r2SCAN+U predicts that SrMn3(PO4)3 in Imma, orthorhombic has a net moment of 0.00 μB per atom.

DFT-r2SCAN gives SrCa3Cl8 in Pm-3m, cubic a net moment of 0.00 μB per atom.